Calculated properties

compound  symmetry  functional  heat of formation [eV/atom]
CdCoGe2O6  C2/c  r²SCAN+U  -1.71